PET-OMat-S (machine-learned potential) predicts that YCo2AlC [Cmcm, #63] has a volume of the conventional unit cell (Z = 4) of 276.3 Å³ and a volume per atom of 13.82 Å³.